As measured, SrCrO4 (P21/c) has a band gap of 2.44 eV. At the GLLB-SC level, SrCrO4 [P21/c] shows a calculated bandgap E_g from the GLLB-SC potential of 4.05 eV.